Compound	Symmetry	Theory	Result
BaScSiF	#129	DFT (r2SCAN)	volume of the unit cell 201.5 Å³; number of atoms in the cell 8; volume per atom 25.19 Å³
NiAu4Li	P4/mmm	DFT (PBEsol)	volume of the unit cell 90.77 Å³; number of atoms in the cell 6
Mg2Ge2PAs3	P1	hybrid DFT (HSE06)	volume of the unit cell (8 atoms) 191.3 Å³
Ca3Bi3As2PSeS2	#1	hybrid DFT (HSE06)	volume of the unit cell (12 atoms) 310.7 Å³
LiNbO3-type ZnGeO3	#161	DFT (PBEsol)	volume of the unit cell (hexagonal axes, Z = 6) 287.9 Å³
zircon-type LuPO4	I41/amd	vdW-DF2	volume of the unit cell 293.0 Å³; number of atoms in the cell 24
Mo3ZrS8	P-6m2	rev-vdW-DF2	volume of the unit cell 226.7 Å³; number of formula units Z 1
RhH2	#225	r2SCANh	volume of the unit cell 80.16 Å³; number of formula units Z 4
SrCa(O2)2	#12	DFT (r2SCAN)	volume of the unit cell 155.6 Å³; number of formula units Z 2
AuZn5	#11	DFT (r2SCAN)	volume of the unit cell 179.8 Å³; number of formula units Z 2; volume per atom 14.98 Å³
CsCl-type IrAl	-	PET-OMat-S (machine-learned potential)	volume of the unit cell (Z = 1) 27.39 Å³
CsRbS	#166	PBEsol+D3(BJ)	volume of the unit cell (hexagonal axes) 685.6 Å³; number of formula units Z 6